Q: What does r2SCAN give for intermetallic TaZnAl₄ in Pmmm, no. 47?
A: The resistivity times mean free path along worst axis is 30.3 ×10⁻¹⁶ Ω m².

Task: estimate the r2SCAN result for intermetallic AgGa₂Al in R3m, no. 160.
Answer: absorption of a small sphere in water (400 to 700 nm) 4.7 μm²/μm³ and absorption of a small sphere in water (700 to 1350 nm) 1.3 μm²/μm³